Simulation summary

MgZnGe2As4 (C2) / r²SCAN+rVV10 / total magnetic moment: 0.00 μB/formula unit
CrGeTaN4 (P4_122) / r²SCAN / total magnetic moment: 0.00 μB/formula unit